Calculated properties

## La5Ga4 (C2/m)
HSE06 results
remark: doubtful: it includes the strain energy of another functional's geometry
ΔHf: -0.61 eV atom⁻¹

## K3AuSe2 (R-3c)
WC results
remark: doubtful: it includes the strain energy of another functional's geometry
ΔHf: -0.94 eV atom⁻¹

## TaNbFe4 (F-43m)
r2SCAN results
ΔHf: -0.05 eV atom⁻¹

## PdAgO2 (P2/m)
PBEsol results
ΔHf: -0.36 eV atom⁻¹

## MS2-LiB
r2SCAN results
ΔHf: -0.20 eV atom⁻¹

## B-Ta2O5 (C2/c)
r²SCAN+rVV10 results
ΔHf: -3.13 eV atom⁻¹
measured: Ta2O5 (phase not stated): formation enthalpy -489 kcal/mol (298 K)

## Lu4SiGe3O14 (R-3m)
PBEsol results
ΔHf: -2.82 eV atom⁻¹

## double perovskite Sr2InTaO6
r2SCAN results
ΔHf: -2.98 eV atom⁻¹

## Ba2InZrTe5 (Cmc21)
r²SCAN+rVV10 results
ΔHf: -1.33 eV atom⁻¹

## Fr2Cu3SnF12 (R-3m)
r2SCAN results
ΔHf: -2.41 eV atom⁻¹

## NaPdBr5 (C2/c)
r²SCAN+rVV10 results
ΔHf: -0.66 eV atom⁻¹

## Hf2CrPd9 (P4/mmm)
r2SCAN results
ΔHf: -0.64 eV atom⁻¹

## Ho4Sb3Te (Pmmm)
r²SCAN+rVV10 results
ΔHf: -1.44 eV atom⁻¹

## ThZrTiO6 (Cm)
r²SCAN+D3(BJ)-ATM results
remark: doubtful: it includes the strain energy of another functional's geometry
ΔHf: -3.73 eV atom⁻¹

## BiCo2F9 (C2)
r²SCAN+U results
ΔHf: -2.25 eV atom⁻¹

## Na2O (Fm-3m), no spin
r2SCAN results
ΔHf: -1.36 eV atom⁻¹
measured: Na2O (Fm-3m): formation enthalpy -99 kcal/mol (298 K)

## CsMgSbS3 (P21/m)
r²SCAN+rVV10 results
ΔHf: -1.08 eV atom⁻¹

## orthorhombic CsAlH4
r2SCAN results
ΔHf: -0.30 eV atom⁻¹
measured: CsAlH4 (phase not stated): formation enthalpy -165 kJ/mol, or -0.285 eV/atom (298 K)

## Hg4SSe3 (Pm)
WC results
remark: doubtful: it includes the strain energy of another functional's geometry
ΔHf: -0.21 eV atom⁻¹

## Sr2ZnTe2F2 (P-4m2)
PBEsol results
ΔHf: -2.29 eV atom⁻¹

## TiCu4Al3 (P4/mmm)
N12 results
ΔHf: -0.20 eV atom⁻¹

## C7H5BrN2 (P21/c)
r²SCAN+rVV10 results
ΔHf: 0.02 eV atom⁻¹

## Pt4CuAl3 (P4/mmm)
PBEsol results
ΔHf: -0.82 eV atom⁻¹

## KRhTe2 (P-3m1)
PET-OMat-S (machine-learned potential) results
ΔHf: -0.63 eV atom⁻¹

## Mo3Mg (Pm-3n)
r²SCAN+rVV10 results
ΔHf: 0.28 eV atom⁻¹

## K3RuO3 (Cmcm)
r2SCAN results
ΔHf: -1.36 eV atom⁻¹

## Ga7P6As (R3m)
optB86b-vdW results
remark: doubtful: it includes the strain energy of another functional's geometry
ΔHf: -0.39 eV atom⁻¹

## TlPu2F8 (C2/m)
r²SCAN+U results
ΔHf: -3.68 eV atom⁻¹

## CsNa2SbCl6 (R3)
r²SCAN+rVV10 results
ΔHf: -1.75 eV atom⁻¹

## Ti3Co2Ni (P4/mmm)
r2SCAN results
ΔHf: -0.38 eV atom⁻¹

## Ac4NiMn3O12 (C2/m)
r²SCAN+U results
ΔHf: -2.93 eV atom⁻¹

## ZnBiBr (Cmcm)
LDA results
ΔHf: -0.48 eV atom⁻¹